First-principles data

Compound  Space group  experiment  Theory  Remark  Result
CuNiCoFeO4  #11  -  r²SCAN+U  -  largest atomic moment 3.86 μB; lead of parallel spins over the best other order -66 meV per magnetic atom
Y6Fe13Sn  #140  -  r2SCAN  the magnetic order is undecided  largest atomic moment 2.87 μB; magnetisation 0.00 T; size of the spin polarisation at Fermi level 0.00 %; lead of parallel spins over the best other order -2 meV per magnetic atom
VMnFe4Si2  R-3m  -  r2SCAN  -  largest atomic moment 3.00 μB; magnetisation 0.54 T; size of the spin polarisation at Fermi level 100 %; lead of parallel spins over the best other order 7 meV per magnetic atom
Lu2CoAl3  #194  -  r2SCAN  -  largest atomic moment 1.11 μB; magnetisation 0.00 T; size of the spin polarisation at Fermi level 0.00 %; lead of parallel spins over the best other order -21 meV per magnetic atom
Fe6Ni5Rh  #65  -  r2SCAN  -  largest atomic moment 3.04 μB; magnetisation 1.81 T; size of the spin polarisation at Fermi level 57 %; lead of parallel spins over the best other order 35 meV per magnetic atom
Cr2GeTe3  #187  -  r²SCAN+rVV10  -  largest atomic moment 3.75 μB; magnetisation 0.63 T; size of the spin polarisation at Fermi level 81 %; lead of parallel spins over the best other order 5 meV per magnetic atom
Hf2Mn4CuGa2C3  #63  -  r2SCAN  the magnetic order is undecided  largest atomic moment 2.29 μB; magnetisation 0.00 T; size of the spin polarisation at Fermi level 0.00 %; lead of parallel spins over the best other order -8 meV per magnetic atom
MnNi3Ge2  #194  -  r2SCAN  -  largest atomic moment 3.86 μB; magnetisation 0.00 T; size of the spin polarisation at Fermi level 0.00 %; lead of parallel spins over the best other order -15 meV per magnetic atom
ScCr2Zn  #123  -  r2SCAN  -  largest atomic moment 2.95 μB; magnetisation 0.00 T; size of the spin polarisation at Fermi level 0.00 %
YV5Co3  #139  -  r2SCAN  -  largest atomic moment 1.51 μB; magnetisation 0.19 T; size of the spin polarisation at Fermi level 42 %
Dy5W(BO3)6  #2  -  r2SCAN  4f moments left out; the magnetic order is undecided  largest atomic moment 1.52 μB; magnetisation 0.10 T; lead of parallel spins over the best other order -0.3 meV per magnetic atom
Cu2Ni2O5  #58  -  r²SCAN+U  -  largest atomic moment 1.80 μB; magnetisation 1.03 T
Ti6Fe7Al16  Fm-3m  -  r2SCAN  -  largest atomic moment 2.12 μB; magnetisation 0.09 T; size of the spin polarisation at Fermi level 4 %; lead of parallel spins over the best other order -84 meV per magnetic atom
ZnCrF4  #14  -  r²SCAN+U  the magnetic order is undecided  largest atomic moment 3.14 μB; magnetisation 0.64 T; lead of parallel spins over the best other order 0.0 meV per magnetic atom
CuCo2Se2  #115  -  r2SCAN  -  largest atomic moment 2.07 μB; magnetisation 0.00 T; size of the spin polarisation at Fermi level 0.00 %; lead of parallel spins over the best other order -10 meV per magnetic atom
Sc5Ge2  #72  -  r2SCAN  the magnetic order is undecided  largest atomic moment 0.35 μB; magnetisation 0.00 T; size of the spin polarisation at Fermi level 0.00 %; lead of parallel spins over the best other order -2 meV per magnetic atom
K2MoF5  #62  -  r²SCAN+rVV10  -  largest atomic moment 1.62 μB; magnetisation 0.00 T; lead of parallel spins over the best other order -39 meV per magnetic atom
CaFeRuO4  #62  -  r²SCAN+U  the magnetic order is undecided  largest atomic moment 3.92 μB; lead of parallel spins over the best other order -5 meV per magnetic atom
La4Pb2Bi  #122  -  r²SCAN+rVV10  the magnetic order is undecided  largest atomic moment 0.10 μB; magnetisation 0.04 T; size of the spin polarisation at Fermi level 49 %; lead of parallel spins over the best other order 3 meV per magnetic atom
Ti5Bi4  #87  -  r2SCAN  -  largest atomic moment 1.13 μB; magnetisation 0.30 T; size of the spin polarisation at Fermi level 6 %; lead of parallel spins over the best other order 7 meV per magnetic atom
NiO  Fm-3m  ordered moment 1.9 μB (for Ni)  r2SCAN  -  largest atomic moment 1.57 μB; magnetisation 0.00 T; lead of parallel spins over the best other order -168 meV per magnetic atom
Cu2SeO6  #2  -  r²SCAN+rVV10  -  largest atomic moment 0.65 μB; magnetisation 0.00 T; lead of parallel spins over the best other order -21 meV per magnetic atom
Cs3SrEu4Mo8O32  #22  -  r2SCAN  the magnetic order is undecided  largest atomic moment 6.14 μB; magnetisation 0.38 T; size of the spin polarisation at Fermi level 100 %; lead of parallel spins over the best other order 0.0 meV per magnetic atom
K3Mn5Al2TiO16  P1  -  r²SCAN+rVV10  the magnetic order is undecided  largest atomic moment 3.14 μB; magnetisation 0.26 T; lead of parallel spins over the best other order -16 meV per magnetic atom